hexagonal GdPt₂Al₃ [P6/mmm]
functional: PBE+U
remark: another spin order may be lower
total magnetic moment per formula unit: 2.4 μB

GdPtP [P-6m2]
functional: HSE06
M_tot: 7.18 μB per formula unit

ScFeRh2Sb2 [Pmn21]
functional: r2SCAN
net magnetic moment: 3.04 μB/formula unit

orthorhombic LiYb₂Pt₂ [Immm]
functional: r2SCAN
magnetic moment: 0.00 μB per formula unit

orthorhombic Ta₆Ni₃₀Cu₆TlTe₆ [Cmmm]
functional: r2SCAN+rVV10
net magnetic moment: 0.00 μB per formula unit

monoclinic LiGe₆(BF₄)N₆F₆ [P2₁]
functional: vdW-DF-cx
magnetic moment per formula unit: 0.00 μB

cubic Mg₂FeCl₆ [Fm3̄m]
functional: r2SCAN
remark: another spin order may be lower
total magnetization per formula unit: 4.27 μ_B

cubic ScNi₂Sb [Fm3̄m]
functional: r2SCAN
total magnetization per formula unit: 0.00 μ_B

Cr2AlNbS6 [R3]
functional: HSE06
remark: another spin order may be lower
magnetic moment: 4.0 μB/formula unit

Ba2GdInSe5 [Cmc21]
functional: HSEsol
remark: in its own antiferromagnetic order
total magnetic moment: 0.00 μB per formula unit

tetragonal Ca₂Ir [P4₂/mnm]
functional: PBE
net magnetic moment: 0.00 μB/formula unit

monoclinic TlCrMn₂O₆ [P2₁/c]
functional: r2SCAN
remark: another spin order may be lower
magnetic moment per formula unit: 11.0 μB